| Compound | Space group | Functional | Result |
|---|---|---|---|
| MoCrO4 | Cmmm | r2SCAN+U | m*_h,b 1.7 mₑ; c-axis hole effective mass 2.0 mₑ; a-axis hole effective mass 2.6 mₑ |
| Hf3O3N2 | Cmcm | DFT-r2SCAN | a-axis hole effective mass 0.82 mₑ; c-axis hole effective mass 1.2 mₑ; m*_h,b 2.4 mₑ |
| RhGeTe | P21/c | DFT-r2SCAN | m_h* (2° from c) 0.18 mₑ; m*_h,b 0.48 mₑ; hole eff. mass (2° from bc-plane normal) 1.1 mₑ |
| C10H12F6O6 | P21/c | r2SCAN+rVV10 | a-axis hole effective mass 21 mₑ |
| KPtIO6 | P312 | DFT-r2SCAN | hole eff. mass (ab plane) 9.9 mₑ; c-axis hole effective mass 22 mₑ |
| TcNa5O6 | C2/m | DFT-r2SCAN | c-axis hole effective mass 12 mₑ; effective hole mass m_h along the reciprocal axis a* 20 mₑ; m*_h,b 24 mₑ |
| FeYbKO3 | Cmcm | r2SCAN+U | c-axis hole effective mass 4.5 mₑ; a-axis hole effective mass 12 mₑ; m*_h,b 23 mₑ |
| ZnMg8N6 | P63/mcm | DFT-r2SCAN | hole eff. mass (ab plane) 1.2 mₑ |